compound	space group	system	method	remark	result
zinc-blende boron nitride	-	point defect V_N	PBE0	v_N can rearrange into a lower defect	transition level above valence band (+3/+2) 0.87 eV; transition level above valence band (+2/+1) 1.02 eV; transition level above valence band (+1/0) 5.03 eV; transition level above valence band (0/-1) 5.09 eV
Ca4TiN4	P-1	S on N's site, site 2i at 0.12 0.17 0.57	HSE06	further charges may be stable	transition level above valence band (+1/0) 2.45 eV; transition level below conduction band (+1/0) 0.03 eV
ZnTe	P63mc	In on Zn's site, site 2b at 1/3 2/3 0.75	r2SCAN+rVV10 with HSE06 band edges	-	transition level above valence band (+1/-1) 1.73 eV; transition level below conduction band (+1/-1) 0.60 eV
titanite-type CaAlSiO4F	-	point defect Ce_Ca	r2SCAN with HSE06 band edges	-	transition level above valence band (+2/+1) 1.93 eV; transition level below conduction band (+2/+1) 5.34 eV; transition level above valence band (+1/0) 6.56 eV; transition level below conduction band (+1/0) 0.71 eV; transition level above valence band (0/-1) 6.98 eV; transition level below conduction band (0/-1) 0.29 eV
Hg2ZnS3	Cmc2_1, orthorhombic	point defect Li_Hg	r2SCAN with HSE06 band edges	-	transition level above valence band (0/-1) 0.04 eV; transition level below conduction band (0/-1) 1.22 eV
tungstenite (tungsten(IV) sulfide)	P6_3/mmc, hexagonal	(Mo_W–H_i) defect complex	HSE06	-	transition level above valence band (+1/0) 0.79 eV; transition level below conduction band (+1/0) 0.72 eV; transition level above valence band (0/-1) 1.15 eV; transition level below conduction band (0/-1) 0.36 eV
Mg3WN4	Pmn2_1, orthorhombic	point defect Mg_W	r2SCAN with HSE06 band edges	-	transition level above valence band (+3/+2) 0.57 eV; transition level below conduction band (+3/+2) 4.25 eV; transition level above valence band (+2/+1) 1.57 eV; transition level below conduction band (+2/+1) 3.26 eV; transition level above valence band (-1/-2) 2.46 eV; transition level below conduction band (-1/-2) 2.36 eV
skutterudite CoAs3	Im-3	Sn on As's site	r2SCAN with HSE06 band edges	-	transition level above valence band (0/-1) 0.00 eV; transition level below conduction band (0/-1) 0.61 eV
double perovskite barium magnesium tungstate	-	point defect Al_Mg	HSE06	further charges may be stable	transition level above valence band (+1/0) 4.00 eV; transition level below conduction band (+1/0) 0.32 eV
BaTb2S4	Pnma, orthorhombic	point defect V_S, Wyckoff site 4c, atomic coordinates 0.48, 0.25, 0.28	r2SCAN+rVV10 with HSE06 band edges	further charges may be stable; 4f levels left out	transition level above valence band (+2/+1) 2.45 eV; transition level below conduction band (+2/+1) 0.13 eV; transition level above valence band (+1/0) 2.55 eV; transition level below conduction band (+1/0) 0.03 eV
CdSiAsP	I212121	P vacancy	r2SCAN with HSE06 band edges	further charges may be stable	transition level above valence band (-1/-2) 1.58 eV; transition level below conduction band (-1/-2) 0.26 eV
Sb8Se3S9	P-1	interstitial S	r2SCAN+rVV10 with HSE06 band edges	further charges may be stable	transition level above valence band (+4/0) 0.42 eV; transition level below conduction band (+4/0) 1.26 eV; transition level above valence band (0/-2) 1.10 eV; transition level below conduction band (0/-2) 0.58 eV
ferroelectric orthorhombic hafnium(IV) oxide	-	(Al_Hf–Zr_Hf) defect complex	PBE0	the host may rearrange around Al_Hf–Zr_Hf(+2)	transition level above valence band (+2/+1) 0.74 eV
CsAs2Se3	Pnma, orthorhombic	point defect H_i	HSE06	-	transition level above valence band (+1/-1) 1.05 eV; transition level below conduction band (+1/-1) 1.03 eV
Cd3ZnS4	P-43m	interstitial H	DD-RSH-CAM	-	transition level above valence band (+1/-1) 2.58 eV; transition level below conduction band (+1/-1) 0.35 eV
Cs3Y(PO4)2	P2_1, monoclinic	point defect Zr_Y, on the 2a site, fractional coordinates 0.16, 0.15, 0.66	HSE06	-	transition level above valence band (+1/0) 5.21 eV; transition level below conduction band (+1/0) 1.05 eV; transition level above valence band (0/-1) 6.23 eV; transition level below conduction band (0/-1) 0.02 eV
Na2AuSb	Cmcm, orthorhombic	point defect Sn_Sb	r2SCAN+rVV10 with HSE06 band edges	-	transition level above valence band (0/-1) 0.42 eV; transition level below conduction band (0/-1) 0.24 eV
beta-barium fluorozirconate	-	point defect Zr_i	r2SCAN with HSE06 band edges	further charges may be stable	transition level above valence band (+4/+3) 5.00 eV; transition level below conduction band (+4/+3) 3.71 eV; transition level above valence band (+3/+2) 6.59 eV; transition level below conduction band (+3/+2) 2.12 eV; transition level above valence band (+2/+1) 6.69 eV; transition level below conduction band (+2/+1) 2.02 eV
NdOCl (neodymium oxide chloride)	P4/nmm, tetragonal	point defect V_Cl	r2SCAN with HSE06 band edges	further charges may be stable; 4f levels left out	transition level above valence band (+1/0) 4.67 eV; transition level below conduction band (+1/0) 1.39 eV; transition level above valence band (0/-1) 5.31 eV; transition level below conduction band (0/-1) 0.75 eV
KHfS2F	P2_1/m, monoclinic	point defect N_S, site multiplicity 2, Wyckoff letter e, coordinates 0.68 0.25 0.97	r2SCAN with HSE06 band edges	further charges may be stable	transition level above valence band (+3/+1) 0.39 eV; transition level below conduction band (+3/+1) 2.36 eV; transition level above valence band (+1/0) 0.58 eV; transition level below conduction band (+1/0) 2.17 eV; transition level above valence band (0/-1) 0.59 eV; transition level below conduction band (0/-1) 2.16 eV
HgCdTe2	Pmn21	Li on Cd's site	HSE06	-	transition level above valence band (0/-1) 0.04 eV; transition level below conduction band (0/-1) 0.68 eV
GaAl2As3	Cc, monoclinic	point defect O_As, on the 4a site, fractional coordinates 0.37, 0.25, 0.63	HSE06	further charges may be stable	transition level above valence band (+1/-1) 1.25 eV; transition level below conduction band (+1/-1) 0.82 eV
baddeleyite (zirconium(IV) oxide)	-	(N_O–F_i) defect complex	PBE0	N_O–F_i(0) can rearrange into a lower defect; N_O–F_i can rearrange into a lower defect	transition level above valence band (0/-2) 2.85 eV
Ca3SbBO3	P63/mmc	Te on Sb's site	HSE06	-	transition level above valence band (+1/0) 2.77 eV; transition level below conduction band (+1/0) 0.12 eV